{"formula": "Rb₃VS₃", "sg": "P2₁/c, no. 14", "xc": "r2SCAN+rVV10", "electric field gradient (EFG) V_zz at vanadium nuclei [×10²¹ V/m²]": -2.75, "η_Q(V)": 0.46, "absolute value of the nuclear quadrupole coupling constant of vanadium [MHz]": 3.46, "maximum vanadium nuclear quadrupole resonance (NQR) frequency [MHz]": 0.726}
{"formula": "MoGaAl₄", "sg": "Cmc2₁, no. 36", "xc": "r²SCAN", "electric field gradient (EFG) V_zz at molybdenum nuclei [×10²¹ V/m²]": 7.11, "η_Q(Mo)": 0.76, "absolute value of the nuclear quadrupole coupling constant of molybdenum [MHz]": 3.78, "maximum molybdenum nuclear quadrupole resonance (NQR) frequency [MHz]": 1.04, "electric field gradient (EFG) V_zz at gallium nuclei [×10²¹ V/m²]": -2.97, "η_Q(Ga)": 0.96}
{"formula": "Pd₇SbAs₂", "sg": "I4/mmm, no. 139", "xc": "r²SCAN", "electric field gradient (EFG) V_zz at antimony nuclei [×10²¹ V/m²]": 1.41, "η_Q(Sb)": 0.00, "absolute value of the nuclear quadrupole coupling constant of antimony [MHz]": 18.5, "maximum antimony nuclear quadrupole resonance (NQR) frequency [MHz]": 5.56, "electric field gradient (EFG) V_zz at arsenic nuclei [×10²¹ V/m²]": 1.65, "η_Q(As)": 0.00}
{"formula": "Ba₃CrZr₂O₉", "sg": "C2/m, no. 12", "xc": "r2SCAN+U", "electric field gradient (EFG) V_zz at chromium nuclei [×10²¹ V/m²]": -7.93, "η_Q(Cr)": 0.05, "absolute value of the nuclear quadrupole coupling constant of chromium [MHz]": 28.8, "maximum chromium nuclear quadrupole resonance (NQR) frequency [MHz]": 14.4, "electric field gradient (EFG) V_zz at zirconium nuclei [×10²¹ V/m²]": -2.18, "η_Q(Zr)": 0.31}
{"formula": "Cs₂KGaP₂", "sg": "Ibam, no. 72", "xc": "r2SCAN+rVV10", "electric field gradient (EFG) V_zz at cesium nuclei [×10²¹ V/m²]": -10.3, "η_Q(Cs)": 0.76, "absolute value of the nuclear quadrupole coupling constant of cesium [MHz]": 0.851, "maximum cesium nuclear quadrupole resonance (NQR) frequency [MHz]": 0.171, "electric field gradient (EFG) V_zz at potassium nuclei [×10²¹ V/m²]": -4.21, "η_Q(K)": 0.50}
{"formula": "La₄NiGe", "sg": "C2/c, no. 15", "xc": "r²SCAN", "electric field gradient (EFG) V_zz at nickel nuclei [×10²¹ V/m²]": 10.4, "η_Q(Ni)": 0.65, "absolute value of the nuclear quadrupole coupling constant of nickel [MHz]": 40.6, "maximum nickel nuclear quadrupole resonance (NQR) frequency [MHz]": 21.7, "electric field gradient (EFG) V_zz at germanium nuclei [×10²¹ V/m²]": 6.28, "η_Q(Ge)": 0.19}
{"formula": "LiAgSe", "sg": "Pmn2₁, no. 31", "xc": "r²SCAN", "electric field gradient (EFG) V_zz at lithium nuclei [×10²¹ V/m²]": -0.046, "η_Q(Li)": 0.27, "absolute value of the nuclear quadrupole coupling constant of lithium [MHz]": 0.044, "maximum lithium nuclear quadrupole resonance (NQR) frequency [MHz]": 0.022, "electric field gradient (EFG) V_zz at silver nuclei [×10²¹ V/m²]": 12.8, "η_Q(Ag)": 0.35}